First-principles data

| crystal | space group | method | mean longitudinal polar phonon [meV] |
|---|---|---|---|
| silver tetrathioarsenate | Pmn2₁ | r²SCAN | 24 |
| AsBiCa₄O | I4mm | r²SCAN | 31 |
| H₂O₁₂S₃Th | P-1 | r²SCAN | 57 |
| CuGeLa₃Se₇ | P6₃ | r²SCAN+rVV10 and r²SCAN | 22 |
| CaS₄Y₂ | Pnma | r²SCAN | 41 |
| LaS₆Sc₃ | P2₁/m | r²SCAN | 43 |
| AsGaO₃ | Cm | r²SCAN | 72 |
| CuLa₃S₇Si | P6₃ | r²SCAN | 32 |